Computed values

AlP (P4_2/mnm, no. 136) was studied in GGA-PBEsol, where its cell volume V equals 171.5 Å³, its number of atoms in the cell equals 8 and its volume per atom equals 21.44 Å³.
RuLiCs2C6N6 (Fm-3m, no. 225) was studied in GGA-PBEsol, where its cell volume V (64 atoms) equals 1214 Å³ and its volume per atom equals 18.97 Å³.